At the Boltzmann equation in r2SCAN level, Mg₂ZnO₃ [Immm, orthorhombic] (temperature: 300) shows a mean lattice thermal conductivity in r2SCAN at 300 K of 17.17 W/(m K), a lattice thermal conductivity in its worst direction at 300 K by the Boltzmann equation in r2SCAN of 15.65 W/(m K), a mean width of the phonons, as a share of their frequency, at 300 K by the Boltzmann equation in r2SCAN of 1.89 % and a share of the lattice thermal conductivity that is tunnelling between modes at 300 K by the Boltzmann equation in r2SCAN of 3.09 %. According to Boltzmann equation in r2SCAN, ZnInON [P3m1, trigonal] (temperature: 300) has a mean lattice thermal conductivity in r2SCAN at 300 K of 22.0 W/(m K), a lattice thermal conductivity in its worst direction at 300 K by the Boltzmann equation in r2SCAN of 20.40 W/(m K), a ratio of the best direction's lattice thermal conductivity to the worst's at 300 K by the Boltzmann equation in r2SCAN of 1.23, a mean width of the phonons, as a share of their frequency, at 300 K by the Boltzmann equation in r2SCAN of 2.21 % and a share of the lattice thermal conductivity that is tunnelling between modes at 300 K by the Boltzmann equation in r2SCAN of 0.35 %. At the Boltzmann equation in r2SCAN level, CePd₆O₈ [Fm3̄m, cubic] (temperature: 300) shows a mean lattice thermal conductivity in r2SCAN at 300 K of 34.2 W/(m K), a lattice thermal conductivity in its worst direction at 300 K by the Boltzmann equation in r2SCAN of 34.15 W/(m K), a ratio of the best direction's lattice thermal conductivity to the worst's at 300 K by the Boltzmann equation in r2SCAN of 1.00, a mean width of the phonons, as a share of their frequency, at 300 K by the Boltzmann equation in r2SCAN of 0.27 % and a share of the lattice thermal conductivity that is tunnelling between modes at 300 K by the Boltzmann equation in r2SCAN of 0.82 %.